Calculated properties

LDA+U predicts that the (11-20) surface of KUF6 (R-3) (7.7 Å film) (remark: doubtful: it includes the strain energy of another functional's geometry) has a surface energy of 0.15 J/m2.
r2SCAN meta-GGA predicts that the (001) surface of Rb7Au5O2 (Immm) (ending in Au over 2 Rb) has a surface energy of 0.15 J/m2.
r2SCAN meta-GGA gives the (111) surface of CrB-type ScSi (Cmcm) a surface energy of 1.29 J/m2.
r2SCAN meta-GGA gives the Bi2Cd2K3NaO (013) surface (Immm) a surface energy of 0.31 J/m2.
r2SCAN+rVV10 gives the AsBBa3O3 (0001) surface (P63/mmc) (remark: may be polar) a surface energy of 0.79 J/m2.
r2SCAN meta-GGA gives the CIn2NTi4 (01-11) surface (P-3m1) a surface energy of 1.90 J/m2.
r2SCAN meta-GGA gives the ErIrOs (103) surface (Imma) a surface energy of 2.24 J/m2.
r2SCAN meta-GGA gives the (11-22) surface of MnFeAs (P-62m) a surface energy of 1.09 J/m2.
r2SCAN meta-GGA gives the GeLaPdSn (001) surface (Cmcm) (terminated by GeLaPdSn over GeLaPdSn) a surface energy of 0.90 J/m2.
r2SCAN meta-GGA predicts that the (01-12) surface of Mg17V6O32 (R-3m) has a surface energy of 1.27 J/m2.
r2SCAN meta-GGA predicts that the lanthanum gallium garnet (22-1) surface (C2) has a surface energy of 0.79 J/m2.
r2SCAN+rVV10 gives the AgBrPb3Se3 (110) surface (Pm-3m) (remark: perhaps lowered by a distortion) a surface energy of 0.30 J/m2.
r2SCAN meta-GGA gives the (001) surface of Gd2Co2Zn (Immm) a surface energy of 1.02 J/m2.
r2SCAN meta-GGA predicts that the B11BeSc2Y2Zr2 (203) surface (Pm) has a surface energy of 2.21 J/m2.
r2SCAN meta-GGA gives the (001) surface of Ba3HfO5 (Amm2) a surface energy of 0.85 J/m2.
r2SCAN meta-GGA predicts that the CoErSi (101) surface (Pnma) has a surface energy of 1.31 J/m2.
r2SCAN meta-GGA gives the (101) surface of Ta2Fe7 (Fmmm) a surface energy of 2.73 J/m2.
r2SCAN meta-GGA gives the (111) surface of Lu2HgO4 (C2/m) a surface energy of 0.85 J/m2.
r2SCAN meta-GGA gives the Hg2S3Zn (310) surface (Cmc21) a surface energy of 0.29 J/m2.
r2SCAN meta-GGA predicts that the AlHfNi (11-20) surface (P-62m) (NM calculation) has a surface energy of 2.23 J/m2.
HSE06 hybrid DFT predicts that the Co2Fe6N (101) surface (I4/mmm) (8.2 Å thick) (remark: doubtful: it includes the strain energy of another functional's geometry) has a surface energy of 2.10 J/m2.
HSE03 predicts that the AsClNbO5Rb (100) surface (P4/nmm) (6.7 Å thick) (remark: doubtful: it includes the strain energy of another functional's geometry) has a surface energy of 0.35 J/m2.
r2SCAN meta-GGA predicts that the V4Zn (105) surface (I4/mmm) has a surface energy of 2.28 J/m2.
HSE06 hybrid DFT gives the Al4GePt (101) surface (P4/mmm) (10.3 Å thick) (remark: doubtful: it includes the strain energy of another functional's geometry) a surface energy of 0.95 J/m2.
SG4 gives the (110) surface of AgCu6 (Immm) (6.3 Å film) (remark: doubtful: it includes the strain energy of another functional's geometry) a surface energy of 1.50 J/m2.
r2SCAN+rVV10 gives the (100) surface of PdHfTe2 (P21/c) a surface energy of 0.17 J/m2.
PET-OMat-S (machine-learned potential) gives the CrKNa2O4 (100) surface (I-42m) (11.5 Å thick) a surface energy of 0.41 J/m2.
r2SCAN+rVV10 predicts that the Br4In3 (100) surface (Pm-3m) has a surface energy of 0.06 J/m2.
r2SCAN meta-GGA gives the (011) surface of Er5Sc2Pd2Te2 (Imm2) a surface energy of 0.82 J/m2.
DFT (PBEsol) predicts that the Al2PdZr2 (100) surface (P4/mbm) (16.2 Å thick) has a surface energy of 2.01 J/m2.
r2SCAN+rVV10 gives the F2HKO6Te2 (011) surface (P-1) a surface energy of 0.25 J/m2.
r2SCAN+rVV10 gives the sodium vanadium trioxide (10-17) surface (R-3) a surface energy of 0.61 J/m2.